Within r2SCAN, Mg2ZnN2 (space group C2/m) is found to have a cell volume per atom of 13.3 Å³ per atom.

N24O8Si68 glass (mass density 2.502 g cm⁻³) was studied in r2SCAN+rVV10 (remark: a learned potential made the glass), where its minimum thermal conductivity at 300 K (Cahill-Pohl model) equals 1.2 W m-1 K-1, its Cahill-Pohl minimum thermal conductivity at high temperature equals 1.6 W m-1 K-1, its P-wave velocity VP equals 8.11 km/s and its transverse sound velocity equals 4.78 km/s.

Within r2SCAN, the (010) surface of TlNiO3 (space group Pnma) (ending in O over Ni and, on the other side, ending in TlO over O) is found to have an averaged surface energy E_surf of 1.34 J m⁻² and a tensile surface stress averaged over both faces and all in-plane directions of 0.8 N/m.

La2Ni4In5 (space group Fmmm, #69) was studied in r2SCAN, where its average Bader charge of La equals 1.48 e, its average Bader charge of Ni equals -0.65 e and its average Bader charge of In equals -0.07 e.

Ba2MoO5 (space group I4mm, #107) was studied in r2SCAN, where its hull distance equals 96 meV atom⁻¹, its atomisation energy per atom equals 5.72 eV atom⁻¹ and its ρ equals 5.10 g/cm^3.

Within r2SCAN, YPd2Sn (space group Fm-3m) is found to have an interband contribution to ε2 at 3 eV of 8.2 and an interband contribution to ε2 at 5 eV of 10.

Within r2SCAN, Y(TeO3)F (space group P21/m) is found to have an energy separation between the two highest valence bands of 0.00 eV.

Within r2SCAN, Mg3In3Sn (space group P63/m, #176) is found to have an interband contribution to ε2 at 3 eV of 4.1 and an interband contribution to ε2 at 5 eV of 1.0.